Q: What does PET-MAD give for tetragonal CdPtSi (101) (P4/nmm)?
A: The transition-state energy for splitting H2 by a learned potential, which relaxed the structures is 0.58 eV and the energy of H2's fragments side by side by a learned potential, which relaxed the structures is 0.03 eV.